Computed values

We ran r²SCAN+U on CsPu2Cl6 (C2/m) and found that its distance between the nearest plutonium and chlorine atoms is 2.79 Å and its distance between the nearest cesium and chlorine atoms is 3.50 Å.

When titanium substituting for tantalum (TiTa) in monoclinic rubidium tantalate (site multiplicity 4, Wyckoff letter h, frac. coords 0 0.19 0.5) is calculated with r²SCAN with HSE06 band edges, the 0–0 transition energy for electron capture starting from charge state 0 is 3.84 eV, the dFC (electron capture, initial charge state 0) is 1.50 eV, the average phonon energy for electron capture in charge state 0 is 60 meV, the lower bound on the HR factor for electron capture at charge 0 is 25.0, the classical ΔEb for nonradiative electron capture at charge 0 is 0.91 eV and the PL band maximum ħω_max for radiative capture of a CBM electron in charge state 0 is 2.34 eV.

When Sc2RuAg3 (P4/mmm) is calculated with DFT (r2SCAN), the main component Vzz of the EFG tensor at Sc is 1.18 ×10²¹ V/m², the EFG asymmetry (Sc) is 0.00, the Sc quadrupolar coupling constant CQ (absolute value) is 6.29 MHz, the highest Sc NQR frequency is 1.35 MHz, the main component Vzz of the EFG tensor at Ru is 4.82 ×10²¹ V/m² and the EFG asymmetry (Ru) is 0.00.

We ran DFT (r2SCAN) on PdAu3Al2 (C2/m) and found that its avg. Bader charge (Pd) is -1.65 e, its avg. Bader charge (Au) is -0.64 e and its avg. Bader charge (Al) is 1.79 e.

When Sr3Au2In (P4/mmm) is calculated with DFT (r2SCAN), the worst-axis ρ0λ is 30.5 ×10⁻¹⁶ Ω m².

We ran r²SCAN+U on Mo2P4O15 (P2_1/c) and found that its normalized volume derivative of the magnetic moment, (V/M)(dM/dV) is 0.13 and its bulk modulus under hydrostatic loading is 65.4 GPa.

We ran r²SCAN with HSE06 band edges on a vanadium vacancy (Vac_V) in Sr2VN3 (C2/c) (at the allowed chemical potentials that minimize its formation energy) (remark: further charges may be stable) and found that its defect formation energy ΔHD,q (q = +3, EF = EV) is 0.29 eV, its defect formation energy ΔHD,q (q = +2, EF = EV) is 1.49 eV, its defect formation energy ΔHD,q (q = +1, EF = EV) is 1.85 eV, its defect formation energy ΔHD,q (q = 0, EF = EV) is 3.56 eV, its defect formation energy ΔHD,q (q = -1, EF = EV) is 5.80 eV and its defect formation energy ΔHD,q (q = -2, EF = EV) is 8.01 eV.

When BaTi3Ga5 (C2/m) is calculated with DFT (r2SCAN), the net spin moment is 0.03 μB/atom.

We ran DFT (r2SCAN) on CrPd8Pt2 (C2/m) and found that its first-neighbor distance r(Pd–Pd) is 2.72 Å, its distance between the nearest chromium and palladium atoms is 2.73 Å and its first-neighbor distance r(Pt–Pt) is 2.75 Å.

We ran DFT (r2SCAN) on CaLa3Pt2 (Pmc21) and found that its N(EF) is 0.87 per eV per atom.

When Cu3ZnV4O14 (P1) is calculated with r²SCAN+U, the volume is 13.3 Å³/atom.

When TiNi3Zn2 (P4/mmm) is calculated with DFT (r2SCAN), the electrical resistivity at 300 K is 15.4 μΩ·cm.

In the lab, BeAl2O4 (Pnma) shows a shear modulus of 160 GPa (chrysoberyl, single crystal, 298 K, isotropic average), a Young's modulus of 446 GPa and a Poisson's ratio of 0.3. We ran HSEsol on BeAl2O4 (Pnma) and found that its shear modulus of a randomly oriented polycrystal is 167 GPa, its E (polycrystalline average) is 408 GPa, its orientation-averaged Poisson's ratio is 0.222, its c11 is 457 GPa, its c12 is 132 GPa and its c13 is 118 GPa.

When Cs2NiF5 (P4/mmm) (-2.4% uniaxial strain parallel to [001]) is calculated with r²SCAN+rVV10, the maximum site-projected spin moment is 0.826 Bohr magnetons, the total energy per atom referenced to zero strain is 2.618 meV/atom and the applied uniaxial stress (σ > 0 for tension) is -1.766 GPa.

We ran DFT (r2SCAN) on Zr4SnS8 (R-3m) and found that its unscreened free-electron (Drude) plasma energy is 2.59 eV, its minimum principal-axis bare plasma energy ħω_p,min is 0.54 eV, its lowest plasmon energy is 1.20 eV, its optical transparency window width ΔE above the plasmon is 0.45 eV, its solar absorptance of an opaque sample is 68 % and its T_lum (film thickness 10 nm) is 61 %.

When CrF3 (R-3c) is measured, the refractive index is 1.568 (at 589 nm, in the basal plane) and the refractive index is 1.582 (at 589 nm, along c). When CrF3 (R-3c) is calculated with r²SCAN+U shifted to the HSE06 gap, the index of refraction at 589 nm for light polarized perpendicular to the c-axis is 1.61 and the refractive index for 589 nm light polarised parallel to the c-axis is 1.62.

When holes in Ba3Si4P6 (P21/m) is calculated with r²SCAN+SOC (remark: The undoped crystal's own electrons and holes change the coefficient by 10 μV/K or more up to 10¹⁹ per cm³ at 900 K, and the second set's often at heavier doping and lower temperature too. Those values hang on the gap, and on giving electrons and holes the same relaxation time. r2SCAN usually makes a gap too narrow. HSE06 gives these bands a gap of 1.08 eV), the Seebeck coefficient S at T = 600 K and doping concentration 1e+18 cm⁻³ is 534 uV/K, the Seebeck coefficient S at T = 600 K and doping concentration 1e+19 cm⁻³ is 347 uV/K, the Seebeck coefficient S at T = 600 K and doping concentration 1e+20 cm⁻³ is 180 uV/K and the Seebeck coefficient S at T = 600 K and doping concentration 1e+21 cm⁻³ is 74 uV/K.

When ThSn2 (Cmcm) is calculated with DFT (r2SCAN), the ε1 at 633 nm is 0.15 and the imaginary relative permittivity (2nk) at 633 nm is 22.

We ran hybrid DFT (HSE06) on PtAg (Pmmn) (remark: doubtful) and found that its E_f is -0.05 eV/atom.

We ran DFT (r2SCAN) on strontianite (strontium carbonate) and found that its net spin moment is 0.00 μB/atom.

When BaMnV2O8 (P-3) is calculated with r²SCAN+U shifted to the HSE06 gap, the index of refraction at 589 nm for light polarized perpendicular to the c-axis is 2.23 and the refractive index for 589 nm light polarised parallel to the c-axis is 2.21.

When SrPt2Au10 (Fmmm) is calculated with DFT (r2SCAN), the lightness in the CIE L*a*b* color space is 79, the a* is 0.00, the color parameter b* is 5 and the chroma C* is 5.

When Tb3Co2Ge3 (Cmcm) is calculated with DFT (r2SCAN), the N(EF) is 0.32 per eV per atom.

When AcBeAlO4 (I-4) is calculated with DFT (r2SCAN), the volume is 13.4 Å³/atom.